{"formula": "Ag16PbMg8Si7Se32", "sg": "P-42m, No. 111", "xc": "HSEsol", "unit-cell volume [Å³]": 1590, "number of formula units Z": 1, "volume per atom [Å³]": 24.84}
{"formula": "BaIr2Sb2", "sg": "P3221", "xc": "DFT-r2SCAN", "cell volume V [Å³]": 389.2, "number of atoms in the cell": 15}
{"formula": "CaAg2P", "sg": "Cm, No. 8", "xc": "HISS", "volume of the unit cell (8 atoms) [Å³]": 182.5}
{"formula": "ZrFe5Al7", "sg": "Imm2, No. 44", "xc": "DFT-r2SCAN", "unit cell volume [Å³]": 364.3, "number of atoms in the cell": 26, "volume per atom [Å³]": 14.01}
{"formula": "CoNi3", "sg": "P-6m2, No. 187", "xc": "N12", "conventional cell volume [Å³]": 41.71, "number of atoms in the cell": 4, "volume per atom [Å³]": 10.43}
{"formula": "LuYRu2Si2", "sg": "P4mm, No. 99", "xc": "optB86b-vdW", "conventional cell volume [Å³]": 111.5, "number of formula units Z": 1, "volume per atom [Å³]": 18.58}
{"formula": "Pt2PdAl", "sg": "Fmmm", "xc": "DFT-r2SCAN", "unit cell volume [Å³]": 469.2, "number of formula units Z": 8}
{"formula": "RbLi5Sb2", "sg": "R-3m", "xc": "DFT-r2SCAN", "cell volume V (hexagonal axes, 24 atoms) [Å³]": 556.3}
{"formula": "K6Si2O7", "sg": "P21/c", "xc": "CHGNet 0.3.0+D3(BJ) (machine-learned potential)", "conventional cell volume (Z = 2) [Å³]": 511.0}
{"formula": "FeBe3", "sg": "Pmmn, No. 59", "xc": "DFT-PBEsol", "cell volume V (Z = 2) [Å³]": 64.32}
{"formula": "Sc2Ga3Al3", "sg": "Pmmm, No. 47", "xc": "DFT-r2SCAN", "unit cell volume [Å³]": 134.4, "number of formula units Z": 1}
{"formula": "Pb2SnSSe2", "sg": "Imm2, No. 44", "xc": "DFT-HSE06", "cell volume V [Å³]": 334.1, "number of atoms in the cell": 12, "volume per atom [Å³]": 27.84}
{"formula": "BeZnTeSe", "sg": "Cc, No. 9", "xc": "DFT-HSE06", "unit-cell volume (Z = 4) [Å³]": 360.4}
{"formula": "Mn3Fe13", "sg": "Amm2", "xc": "DFT-r2SCAN", "conventional cell volume [Å³]": 386.6, "number of atoms in the cell": 32}
{"formula": "Pt6AgSb", "sg": "Fm-3m", "xc": "DFT-PBEsol", "volume of the conventional unit cell [Å³]": 505.0, "number of atoms in the cell": 32}
{"formula": "CsTiCl4", "sg": "Cmcm, No. 63", "xc": "r²SCAN+U+rVV10", "unit cell volume (24 atoms) [Å³]": 739.4}
{"formula": "CsHf2Zr2N5", "sg": "R-3m", "xc": "r²SCAN+rVV10", "unit-cell volume (hexagonal axes, Z = 3) [Å³]": 415.2, "volume per atom [Å³]": 13.84}
{"formula": "LaLuSe3", "sg": "Pnma", "xc": "MACE-MPA-0 (machine-learned potential)", "cell volume (20 atoms) [Å³]": 551.3}
{"formula": "Pd5ZnAl2", "sg": "Cmmm, No. 65", "xc": "DFT-PBEsol", "unit cell volume (Z = 2) [Å³]": 224.9}
{"formula": "tungsten(VI) oxide", "sg": "Im-3, No. 204", "xc": "DFT-PBE", "cell volume (8 atoms) [Å³]": 111.7}
{"formula": "LaGdPI2", "sg": "P3m1, No. 156", "xc": "r²SCAN+rVV10", "unit cell volume [Å³]": 166.1, "number of atoms in the cell": 5}
{"formula": "LaRh2B2C", "sg": "I4/mmm, No. 139", "xc": "DFT-HSE06", "unit cell volume (12 atoms) [Å³]": 153.4}
{"formula": "Pb3Nb2O8", "sg": "R-3m", "xc": "DFT-HSE06", "conventional cell volume (hexagonal axes) [Å³]": 636.3, "number of formula units Z": 3}
{"formula": "rock salt indium nitride", "xc": "PET-OMat-S (machine-learned potential)", "volume of the conventional unit cell [Å³]": 104.8, "number of formula units Z": 4}